Simulation summary

compound & symmetry & case & functional & remark & highest Γ-point phonon frequency [cm⁻¹] \\
\hline
Pd3Ag & Pm-3m & -2.25% biaxial strain in the (001) plane & EAM (force field) & without LO-TO splitting & 214 \\
InGa$_3$PSb$_3$ & P3m1, trigonal & - & HSE & without LO-TO splitting & 321 \\
Sc$_2$PbTiO$_6$ & R3, rhombohedral & +3.6% (0001) biaxial strain & GGA-PBEsol & without LO-TO splitting & 630 \\
Cu$_2$ZnSiSe$_2$Te$_2$ & Fmm2, orthorhombic & - & GGA-PBEsol & without LO-TO splitting & 366 \\
Nb$_2$Co$_2$AlSb & I$\bar{4}$2d, tetragonal & - & r²SCAN & without LO-TO splitting & 358 \\
Na$_3$H$_2$At & I4/mmm, tetragonal & -1% (001) biaxial strain & GGA-PBEsol & without LO-TO splitting & 758 \\
HgMnSeTe & P3m1, trigonal & - & PET-OMat-S (machine-learned potential) & not the ground state; without LO-TO splitting & 219 \\
InWO4 & P21/c & - & r²SCAN+U & without LO-TO splitting & 839 \\
BaPdCdGa & R3m, rhombohedral & - & r²SCAN & without LO-TO splitting & 166 \\
BaLa$_2$Ir & R3m, rhombohedral & - & vdW-DF-cx & without LO-TO splitting & 145 \\
Ca$_4$MgAu & F$\bar{4}$3m, cubic & - & r²SCAN & without LO-TO splitting & 211 \\
La$_2$AuAg$_3$ & Pmm2, orthorhombic & - & HSE & without LO-TO splitting & 153 \\